Simulation summary

We ran r2SCAN on Y6Zr21C26 (Fm-3m) and found that its density is 6.22 g/cm³, its decomposition energy (negative if stable) is 64 meV/atom, its E_coh is 7.28 eV atom⁻¹ and its electronic density of states at the Fermi level N(EF) is 0.22 per eV per atom.

We ran r2SCAN+U on NiMnFeO4 (Imma) and found that its density is 5.32 g/cm³.